DFT results

According to SCAN+rVV10, YZn2Ge (P4/mmm) (+1.6% biaxial strain in the (001) plane) has a volume of 18.6 Å³/atom.